Calculated properties

compound	space group	case	theory	remark	result
TiSi2C3	#119	uniaxial [001] strain of +1.5%, laterally clamped	HSE06	-	calculated smallest direct gap 1.712 eV
La2CuZn4Si3	#115	-	r²SCAN	-	interband ε2 (0.5 eV) 39; interband ε2 (0.75 eV) 27; interband ε2 (1 eV) 35; interband ε2 (1.25 eV) 29; interband ε2 (1.5 eV) 25; interband ε2 (2 eV) 24
K2GeBr3Cl2I	#8	-	PBEsol	-	density 3.555 g/cm³; mean distance to the nearest neighbour 2.634 Å; lattice constant a 10.04 Å; lattice constant b 10.90 Å; lattice constant c 7.075 Å; β of the conventional cell 134.8 °
2H-MoS2	P63/mmc	P on S's site next to W on Mo's site	r²SCAN	-	binding energy (positive if they attract) (P_S(-1) + W_Mo(0) → P_S–W_Mo(-1)) -0.03 eV
Ti4VIn3	#139	-	r2SCAN+SOC	-	volume 17.9 Å³/atom
TiMo5Si2(110) slab	#115	a half layer of Si termination above 2 Mo	r²SCAN	-	tensile surface stress averaged over directions 2.5 N/m
LiSrPdP2	I-4m2	-	r²SCAN	-	resistivity times mean free path along worst axis 21.2 ×10⁻¹⁶ Ω m²
BaMgAlSn2	I-4m2	-	r²SCAN	-	calculated band gap 0.00 eV
Na2UCl6	#136	-	r2SCAN+U	-	effective density of valence states at 300 K 1.3e+21 per cm³; distance to the next valence band of its spin 0.00 eV; distance to the valence top of the other spin 1.18 eV
calcium arsenide	#164	-	WC	-	calculated band gap 0.75 eV
BaZn3In2O7	P63mc	-	r²SCAN	-	hole mass (in the ab plane) 1.9 m_e; hole mass (along c) 44 m_e
Ag2InGaTe4	#82	Sn-on-In substitution	r2SCAN+rVV10 with HSE06 band edges	-	zero phonon line (hole capture at charge 0) 0.82 eV; relaxation energy (hole capture at charge 0) 0.18 eV; mean phonon energy (hole capture at charge 0) 16 meV; lower bound on the Huang Rhys factor (hole capture at charge 0) 11.6; classical barrier to nonradiative capture (hole capture at charge 0) 0.55 eV; emission peak if radiative (hole capture at charge 0) 0.63 eV
V2Co2Ir2ZnAl	#115	-	r²SCAN	-	mean Bader charge (V) 1.22 e; mean Bader charge (Co) -0.23 e; mean Bader charge (Ir) -2.18 e; mean Bader charge (Zn) 0.28 e; mean Bader charge (Al) 2.10 e
Lu9ZnGa2	#65	with the lattice vectors of Y9ZnGa2	HSE06	-	calculated band gap 0.00 eV
InxAl1−xSb (x = 0.75)–InxGa1−xSb (x = 0.75) heterointerface, pseudomorphic on InSb(001)	-	-	HSE06 + SOC	a layer has next to no gap	electron barrier from the first layer into the second -0.356 eV; hole barrier from the first layer into the second -0.117 eV; calculated first layer's gap 0.387 eV; calculated second layer's gap -0.086 eV
Pr2Pt2In	#127	-	PBEsol	-	volume 22.3 Å³/atom